Calculated properties

[DFT-PBEsol] Hg2 Mg2 S1 Se1 Te2 (space group No. 35), same cell size and shape as Cd₂Hg₂SSeTe₂: lowest optical-branch frequency at the BZ center (negative for an imaginary mode) = 19.12 1/cm
[SevenNet-l3i5 (machine-learned potential)] Al1 As1 B3 Sb3 (space group No. 38), at 1.5 GPa: lowest optical-branch frequency at the BZ center (negative for an imaginary mode) = 79.08 1/cm
[Stillinger-Weber (force field)] S1 Zn1 (space group No. 156): lowest optical-branch frequency at the BZ center (negative for an imaginary mode) = 23.79 1/cm
[MACE-MPA-0 (machine-learned potential)] Au2 Ba1 (space group No. 191): lowest optical-branch frequency at the BZ center (negative for an imaginary mode) = 48.28 1/cm
[DFT-PBEsol] Cr1 O6 Rb1 Te1 (space group No. 149): lowest optical-branch frequency at the BZ center (negative for an imaginary mode) = 67.91 1/cm
[rVV10] C6H5IN2 (space group P-1): lowest optical-branch frequency at the BZ center (negative for an imaginary mode) = 30.01 1/cm
[DFT-PBEsol] Al2 Ga2 N3 P1 (space group No. 156), at 5 GPa: lowest optical-branch frequency at the BZ center (negative for an imaginary mode) = 71.67 1/cm
[DFT-r2SCAN] Cl4 K2 Te1 (space group No. 139): lowest optical-branch frequency at the BZ center (negative for an imaginary mode) = 51.94 1/cm, mean high-frequency relative permittivity = 2.976, n_avg (long-wavelength limit, mean over directions) = 1.725, optical birefringence (extraordinary minus ordinary) = -0.277